Calculated properties

Q: What does r²SCAN give for Ba2TaNbO6 (Fm-3m)?
A: The Fermi-level DOS including spin-orbit effects is 0.28 per eV per atom.

Task: estimate the r²SCAN result for LaHfCuAs3 (P21/m).
Answer: Fermi-level DOS including spin-orbit effects 0.38 per eV per atom

Task: estimate the r2SCAN+rVV10 result for BiSbTe (Pnma).
Answer: Fermi-level DOS including spin-orbit effects 0.05 per eV per atom

Task: estimate the r²SCAN result for Sc2NiIn2Sn4 (Cmmm).
Answer: Fermi-level DOS including spin-orbit effects 0.43 per eV per atom

Task: estimate the r²SCAN result for La12Co6Bi (Im-3, no. 204).
Answer: Fermi-level DOS including spin-orbit effects 0.62 per eV per atom

Q: What does r²SCAN give for Ag2Au6Ga (Immm, no. 71)?
A: The Fermi-level DOS including spin-orbit effects is 0.25 per eV per atom.

Q: What does r²SCAN give for InGaSn2 (P4/mmm, no. 123)?
A: The Fermi-level DOS including spin-orbit effects is 0.47 per eV per atom.

Q: What does r²SCAN give for RuIr3 (I4/mmm, no. 139)?
A: The Fermi-level DOS including spin-orbit effects is 0.83 per eV per atom and the atomization energy per atom with SOC is 6.36 eV per atom.